* tetragonal AuIr₂Ti₂ (P4/mbm): r2SCAN meta-GGA D(E_F) 0.51 per eV per atom
* rhombohedral Sn₃BaAs₃ (R-3): r2SCAN+rVV10 EFG V_zz (Ba) -6.62 ×10²¹ V/m², quadrupole asymmetry parameter for barium 0.00, magnitude of e²qQ/h at the Ba site 37.8 MHz, highest NQR transition frequency for Ba 18.9 MHz, EFG V_zz (Sn) -5.68 ×10²¹ V/m², quadrupole asymmetry parameter for tin 0.92
* tetragonal CdCu₂SiS₄ (I-42m): DD-r2SCANH computed band gap 2.5 eV; vs experimental value: CdCu2SiS4 (orthorhombic, Pmn21): band gap 2.45 eV
* tetragonal AlCuNi₂ (I4/mmm), (001) biaxial strain, ε = +1%: PET-OMat-S (machine-learned potential) minimum optical phonon frequency ω_min at the Γ point (imaginary modes negative) 186.9 cm⁻¹